C₂H₉N₄O₅P (P1̄, triclinic); r2SCAN+rVV10; elastic stiffness constant C24: 5.2 GPa; elastic stiffness constant C25: 4.5 GPa; elastic stiffness constant C26: 10.8 GPa; elastic stiffness constant C34: 4.9 GPa; elastic stiffness constant C35: 2.3 GPa; elastic stiffness constant C36: 0.4 GPa
Y₃Pt₄Si₄ (Immm, orthorhombic); DFT (r2SCAN); elastic stiffness constant C11: 143 GPa; elastic stiffness constant C12: 87.2 GPa; elastic stiffness constant C13: 126 GPa; elastic stiffness constant C22: 221 GPa; elastic stiffness constant C23: 135 GPa; elastic stiffness constant C33: 245 GPa
AgAuIn₂O₄ (P6̄m2, hexagonal); DFT (r2SCAN); elastic stiffness constant C11: 183 GPa; elastic stiffness constant C12: 78.1 GPa; elastic stiffness constant C13: 99.4 GPa; elastic stiffness constant C33: 335 GPa; elastic stiffness constant C44: 12.1 GPa
Mg₆Ga₅Sn (Immm, orthorhombic); DFT (r2SCAN); elastic stiffness constant C11: 83.8 GPa; elastic stiffness constant C12: 38.4 GPa; elastic stiffness constant C13: 31.5 GPa; elastic stiffness constant C22: 100 GPa; elastic stiffness constant C23: 36.3 GPa; elastic stiffness constant C33: 85.8 GPa
VNiP₂ (Pnma, orthorhombic); DFT (r2SCAN); elastic stiffness constant C44: 139 GPa; elastic stiffness constant C55: 90.2 GPa; elastic stiffness constant C66: 138 GPa
Zr₂GeAsTe₂ (P4̄m2, tetragonal); r2SCAN+rVV10; elastic stiffness constant C11: 160 GPa; elastic stiffness constant C12: 45.2 GPa; elastic stiffness constant C13: 24.3 GPa; elastic stiffness constant C33: 39.2 GPa; elastic stiffness constant C44: 24.6 GPa; elastic stiffness constant C66: 69.2 GPa
MnP₂O₇ (P1̄, triclinic); r2SCAN+U; elastic stiffness constant C24: 0.7 GPa; elastic stiffness constant C25: 23.3 GPa; elastic stiffness constant C26: -11.9 GPa; elastic stiffness constant C34: 9.3 GPa; elastic stiffness constant C35: -9.3 GPa; elastic stiffness constant C36: -25.6 GPa
ScAgZn₆ (P6̄m2, hexagonal); DFT (r2SCAN) (remark: elastically unstable); elastic stiffness constant C11: 46.4 GPa; elastic stiffness constant C12: 145 GPa; elastic stiffness constant C13: 59.2 GPa; elastic stiffness constant C33: 178 GPa; elastic stiffness constant C44: 45.0 GPa
AlTe₂ (C2/m, monoclinic); r2SCAN+rVV10 (remark: elastically unstable); elastic stiffness constant C46: 2.3 GPa
Sr₂ZnBi₂ (Pbcm, orthorhombic); r2SCAN+rVV10; elastic stiffness constant C11: 63.5 GPa; elastic stiffness constant C12: 20.5 GPa; elastic stiffness constant C13: 17.5 GPa; elastic stiffness constant C22: 73.8 GPa; elastic stiffness constant C23: 21.0 GPa; elastic stiffness constant C33: 57.6 GPa
Ba2Bi2O7 (Imma); DFT (r2SCAN); elastic stiffness constant C44: 64.8 GPa; elastic stiffness constant C55: 44.7 GPa; elastic stiffness constant C66: 70.9 GPa
La₂PtCuSi₄ (Amm2, orthorhombic); DFT (r2SCAN); elastic stiffness constant C11: 186 GPa; elastic stiffness constant C12: 66.3 GPa; elastic stiffness constant C13: 80.1 GPa; elastic stiffness constant C22: 166 GPa; elastic stiffness constant C23: 78.3 GPa; elastic stiffness constant C33: 196 GPa
Ca₂Pd₃Bi₂ (C2/m, monoclinic); DFT (r2SCAN); elastic stiffness constant C46: 3.2 GPa